Q: What does r²SCAN + spin-orbit coupling give for p-type conduction in triclinic NaPTeO₅ (P-1, #2)?
A: The peak thermoelectric power factor per relaxation time at 300 K is 12 ×10¹⁰ W/(m K² s), the peak thermoelectric power factor per relaxation time at 600 K is 19 ×10¹⁰ W/(m K² s) and the peak thermoelectric power factor per relaxation time at 900 K is 22 ×10¹⁰ W/(m K² s).

Q: What does r²SCAN + spin-orbit coupling give for electrons in defect chalcopyrite HgGa2Se4 (I-4)?
A: The thermoelectric power (TEP) at 900 K with doping of 1e+18 per cubic centimetre is -403 μV K⁻¹, the thermoelectric power (TEP) at 900 K with doping of 1e+19 per cubic centimetre is -216 μV K⁻¹ and the thermoelectric power (TEP) at 900 K with doping of 1e+20 per cubic centimetre is -94 μV K⁻¹.

Task: estimate the BEEF-vdW result for orthorhombic Li₂GeO₃ (lithium metagermanate) (Cmc2₁, #36).
Answer: second-order elastic constant C33 132 GPa, second-order elastic constant C44 52.0 GPa and second-order elastic constant C66 38.6 GPa

Q: What does r²SCAN + spin-orbit coupling give for monoclinic FeIr₂Cu (C2/m, #12)?
A: The μ_orb of Fe (spins ∥ b) is 0.080 μB.

Q: What does r²SCAN give for tetragonal SrY₃HfN₅ (P4/nmm, #129)?
A: The magnetization M is 0.0 μ_B/atom.

Q: What does r²SCAN+U give for the (12-1) surface of BeV2O4 (P21/c) (remark: may be polar)?
A: The surface energy is 1.8 J/m^2.

Task: estimate the r²SCAN result for tetragonal PtAl₈ (I4/mmm, #139).
Answer: bare conduction-electron plasma energy Ep 7.87 eV, lowest principal unscreened plasma frequency 7.19 eV, energy of the lowest plasmon mode 16.90 eV, −Re(ε)/Im(ε) at a wavelength of 633 nm 1.1, solar-weighted absorptance of an optically thick sample 19 % and visible transmittance T_vis at a film thickness of 10 nm 12 %

Task: estimate the r²SCAN result for tetragonal YTa₂Ga₂ (I4/mmm, #139).
Answer: ωp 5.14 eV, RMS Fermi velocity 5.51 ×10⁵ m/s, bulk resistivity × electron mean free path 10.7 ×10⁻¹⁶ Ω m², minimum plasma frequency 4.66 eV, maximum plasma energy ħω_p 5.36 eV and ρλ along the most favorable axis 10.1 ×10⁻¹⁶ Ω m²

Q: What does r²SCAN+D3(BJ)-ATM give for cubic ScPtCuAl (F-43m, #216)?
A: The electronic density of states near the Fermi level (within about 0.2 eV) is 0.437 states/eV per atom and the mean Fermi speed is 5.921 10⁵ m/s.

Task: estimate the HSE result for H incorporated on the O site in amorphous titanium-oxygen (33.3 at.% Ti and 66.7 at.% O) (mean over sites, Fermi level at the valence band's top, against H2 molecules and O2 molecules) (remark: this method failed its lab check; a learned potential made the glass; the carrier often lies away from the defect).
Answer: formation energy of the -1 charge state 7.56 eV

Q: What does r²SCAN give for sudburyite (palladium antimonide)?
A: The density of states at the Fermi energy including spin-orbit interaction is 0.41 per eV per atom.

Q: What does r²SCAN give for rhombohedral ScAm₃O₆ (R-3, #148)?
A: The conduction-band effective mass is 8.50 m₀.